Calculated properties

## Lu3Sb3TeO12 (P1, #1)
rev-vdW-DF2 results
unit cell volume: 260.7 Å³
number of formula units Z: 1

## Cs2CaCdSb2 (P-4m2, #115)
N12 results
unit cell volume: 233.0 Å³
number of formula units Z: 1

## Sn4CO (P2/m, #10)
HSEsol results
cell volume V (6 atoms): 114.5 Å³
volume per atom: 19.08 Å³

## PON (Pnma, #62)
PBEsol results
volume of the conventional unit cell: 359.3 Å³
number of formula units Z: 8
volume per atom: 14.97 Å³

## CoB2 (Pmmn, #59)
LDA results
unit-cell volume: 45.02 Å³
number of atoms in the cell: 6

## SnSiO4 (I41/a, #88)
LDA results
unit cell volume: 228.3 Å³
number of formula units Z: 4
volume per atom: 9.511 Å³

## Cs2Cd3Te4 (Ibam, #72)
r2SCAN+D4 results
cell volume (36 atoms): 1391 Å³

## LiNaMoSe4 (I-4, #82)
PET-MAD-S 1.6 (machine-learned potential) results
unit cell volume: 449.5 Å³
number of atoms in the cell: 14

## OsO4 (I-42m, #121)
HSE06+D3 results
unit-cell volume (Z = 2): 177.3 Å³
volume per atom: 17.73 Å³

## GeSb2S4 (R-3m, #166)
PBEsol results
unit cell volume (hexagonal axes): 456.8 Å³
number of formula units Z: 3

## Tl3NdSm2S6 (C2/m, #12)
r2SCAN+rVV10 results
volume of the unit cell: 650.6 Å³
number of atoms in the cell: 24

## Mg3AsBi (Pm, #6)
PET-MAD-S 1.6 (machine-learned potential) results
cell volume: 135.6 Å³
number of formula units Z: 1

## SrAu2Zn2 (Fmmm, #69)
HSE06 results
volume of the unit cell (Z = 4): 437.7 Å³
volume per atom: 21.89 Å³

## geikielite (MgTiO3) (R-3)
r2SCAN+rVV10 results
conventional cell volume (hexagonal axes, 30 atoms): 304.8 Å³
volume per atom: 10.16 Å³

## GeH3Cl (Cmc21, #36)
optB86b-vdW results
unit-cell volume (Z = 4): 319.6 Å³

## CuAu3Sn4Sb4 (P-43m, #215)
PBEsol results
cell volume V (Z = 1): 296.7 Å³
volume per atom: 24.72 Å³

## Sc3TaN4 (Pm-3m, #221)
r²SCAN results
cell volume (8 atoms): 87.68 Å³
volume per atom: 10.96 Å³

## SrRh6As4 (P-6m2)
r²SCAN results
cell volume: 174.2 Å³
number of formula units Z: 1

## ZnTeO4 (Cmmm, #65)
r²SCAN results
unit cell volume: 136.1 Å³
number of atoms in the cell: 12
volume per atom: 11.34 Å³

## IrRuRh4Ni2Al8 (Imm2)
r²SCAN results
unit-cell volume: 413.7 Å³
number of atoms in the cell: 32
volume per atom: 12.93 Å³

## Ti5Nb (Cmmm, #65)
r²SCAN results
conventional cell volume: 212.5 Å³
number of atoms in the cell: 12
volume per atom: 17.71 Å³

## K2NaAlP2 (Ibam, #72)
vdW-DF3-opt2 results
unit cell volume: 591.6 Å³
number of atoms in the cell: 24
volume per atom: 24.65 Å³

## TiNbAlC (P63mc)
SevenNet-0 (machine-learned potential) results
unit-cell volume: 114.9 Å³
number of formula units Z: 2

## ZrSnO4 (Pc, #7)
PET-OMat-S (machine-learned potential) results
unit cell volume (Z = 2): 146.4 Å³
volume per atom: 12.20 Å³

## IrNTe (P21/c, #14)
PET-MAD-S 1.6 (machine-learned potential) results
cell volume V: 188.2 Å³
number of formula units Z: 4

## RbMgAlF6 (Imma, #74)
r²SCAN results
unit cell volume (Z = 4): 494.6 Å³
volume per atom: 13.74 Å³

## ZrTa3Si4 (Pmm2, #25)
PET-MAD-S 1.6 (machine-learned potential) results
unit cell volume: 131.7 Å³
number of formula units Z: 1

## TiMoCo3Al3 (P-4m2)
PBEsol results
cell volume: 101.8 Å³
number of atoms in the cell: 8

## InSb
LDA results
unit cell volume (Z = 4): 268.2 Å³
volume per atom: 33.53 Å³

## KNaSn2O3 (Cm, #8)
PBEsol results
cell volume V (Z = 2): 279.0 Å³

## Li5Rh3O8 (R-3m, #166)
r²SCAN results
volume of the conventional unit cell (hexagonal axes): 434.9 Å³
number of formula units Z: 3

## Li2YAsO (P4/mmm, #123)
r²SCAN results
volume of the unit cell: 76.35 Å³
number of atoms in the cell: 5
volume per atom: 15.27 Å³